Calculated properties

Formula	Symmetry	Case	Functional	Result
MgMnAsO$_6$	P-31c, trigonal	-	r²SCAN+U	zz component of the Mg electric-field-gradient tensor in its principal axis system -0.13 ×10²¹ V/m²; η$_Q$(Mg) 0.00; Mg NQCC (absolute value) 0.615 MHz; highest Mg NQR frequency 0.185 MHz; zz component of the Mn electric-field-gradient tensor in its principal axis system 1.56 ×10²¹ V/m²; η$_Q$(Mn) 0.00
Heusler ScAu$_2$In	-	-	r2SCAN	average frequency weighted by the Sc partial VDOS 183 cm⁻¹; average frequency weighted by the Au partial VDOS 60 cm⁻¹; average frequency weighted by the In partial VDOS 110 cm⁻¹
Ca$_3$MgAg	P2$_1$/m, monoclinic	-	r2SCAN	CIE 1976 lightness 89; color coordinate a* 0.00; CIE b* 6; metric chroma C*$_{ab}$ 6
Pb$_2$Zn$_2$SeTe$_3$	Pmm2, orthorhombic	at the lattice parameters of Pb$_2$Cd$_2$SeTe$_3$	r2SCAN	average nearest-neighbor distance 2.886 Å; average distance from the Zn site to its 6 nearest neighbors 3.006 Å